Calculated properties

We ran DFT (r2SCAN) on Y3GaPI (P3m1) and found that its cell volume V is 159.9 Å³ and its number of formula units Z is 1.
We ran DFT (r2SCAN) on Cu3SiSeS3 (Cm) and found that its cell volume V (16 atoms) is 290.1 Å³.
When ZnHgTe2 (P3m1) is calculated with Stillinger-Weber (force field), the cell volume V is 247.1 Å³ and the number of formula units Z is 2.
When CsCl-type SrCd is calculated with DFT-PBE, the cell volume V is 67.32 Å³ and the number of atoms in the cell is 2.
We ran DFT-PBEsol on rock-salt CdS (Fm-3m) and found that its cell volume V (Z = 4) is 157.9 Å³.
When Ca2Mg2Cu15 (R-3m) is calculated with DFT (r2SCAN), the cell volume V (hexagonal axes, 57 atoms) is 807.7 Å³.
When Ir2PtNiSi4 (Pm) is calculated with MACE-MPA-0 (machine-learned potential), the cell volume V is 113.2 Å³ and the number of formula units Z is 1.
We ran vdW-DF3-opt2 on Ga3SiAsTeSe2 (P3m1) and found that its cell volume V is 204.8 Å³ and its number of formula units Z is 1.